LaSc3Au2 in Pmc21 was studied in r2SCAN, where its ratio of absorption cross-section to particle volume for a small sphere suspended in water at wavelengths of 400 to 700 nm equals 20 μm²/μm³ and its ratio of absorption cross-section to particle volume for a small sphere suspended in water at wavelengths of 700 to 1350 nm equals 5.4 μm²/μm³.
Within HSE06, Ba3PbCl4F4 in P4mm is found to have a calculated direct gap Eg^dir of 5.62 eV and a calculated energy gap including spin-orbit interaction of 4.93 eV.
the calcium cerium hafnium phosphide Ca2CeHfP4 in P2/m was studied in HSE06, where its calculated electronic band gap equals 0.44 eV.
Within r²SCAN+rVV10, the lead lutetium sulfide PbLu2S4 in Pnma is found to have a ρ of 6.97 g/cm^3, an E_hull (compound itself excluded from the hull) of -20 meV atom⁻¹ and a cohesive energy of the solid of 5.37 eV atom⁻¹. In experiments on PbLu2S4 (phase not stated), the density is 6.964 g/cm³ (orthorhombic, X-ray density).
K3Ag3Sb2 in R-3m was studied in r²SCAN+rVV10, where its distance between the nearest silver and antimony atoms equals 2.72 Å and its distance between the nearest potassium and antimony atoms equals 3.50 Å.
Within Boltzmann equation in PET-OMat, on a structure that the potential relaxed and DFT didn't, the copper vanadium oxide Cu5V2O10 in P-1 (temperature: 300) is found to have an off-diagonal share of the lattice thermal conductivity at 300 K in an MLIP-based BTE calculation of 22.39 %, a 4ph share of the total scattering rate of heat-carrying phonons at 300 K (phonon BTE with an ML potential) of 15.0 %, a thermal-conductivity-weighted median phonon mean free path at 300 K from the BTE with a machine-learning interatomic potential of 7.2 nm, a κL along a at 300 K (MLIP, BTE) of 2.31 W/(m·K), a lattice thermal conductivity along the b axis at 300 K from the Boltzmann transport equation with a machine-learning potential of 1.18 W/(m·K) and a κph ∥ c (300 K, BTE, ML potential) of 2.17 W/(m·K).
the Li-Mg-In compound LiMgIn in P63/mmc was studied in phonons alone in r²SCAN, at 300 K, where its r2SCAN electron mean free path at 300 K, including any spin-orbit correction equals 9.5 nm and its phonon contribution to the electrical resistivity at 300 K at the r2SCAN level, with any spin-orbit coupling (SOC) correction included equals 14.09 μΩ-cm.
Within r2SCAN, Ca2Al2SiO7 in P21 is found to have a NLO coefficient d_powder of 0.24 pm/V, a maximum SHG coefficient d for parallel pump and harmonic polarizations of 0.36 pm/V and a Miller coefficient of 0.040 pm/V.
PbTe (lead monotelluride) in P63/mmc was studied in r2SCAN, where its lowest zone-centre optic mode frequency (negative when imaginary) equals -29.45 cm-1.
Within r2SCAN, the lead zirconium hafnium oxide Pb3ZrHf2O9 in Cm (remark: doubtful) is found to have an electron effective mass m* of 0.36 m0.
Within r2SCAN, Li2SeO4·H2O in P21 is found to have a formation energy relative to the convex hull of 2 meV atom⁻¹, a cohesive energy of the solid of 3.87 eV atom⁻¹ and a ρ of 2.60 g/cm^3. In experiments on it, the density is 2.56 g/cm³ (monoclinic).
Within r²SCAN+SOC, holes in plumboselite (Pb3O2(SeO3)) in Cmc21 is found to have a (PF/τ)_max (300 K) of 8.9 ×10¹⁰ W/(m K² s), a (PF/τ)_max (600 K) of 18 ×10¹⁰ W/(m K² s) and a (PF/τ)_max (900 K) of 23 ×10¹⁰ W/(m K² s).
the sodium thorium uranium nitride Na2ThUN4 in P2/m was studied in r2SCAN, where its VB1–VB2 splitting equals 0.48 eV.
Cr3C2 (trichromium dicarbide) in R-3c was studied in r2SCAN, where its ρλ along the worst axis equals 26.6 ×10⁻¹⁶ Ω m².
hexagonal BN(0001)/SrBi2O4(100) was studied in r²SCAN+rVV10 with HSE06 band edges, where its valence band step from SrBi2O4 to BN equals -1.10 eV and its conduction band step from SrBi2O4 to BN equals 0.886 eV.
Within r²SCAN+rVV10, the (10-14) surface of AgGa(SeO4)2 in R-3 is found to have a surface energy γ of 0.49 J/m2.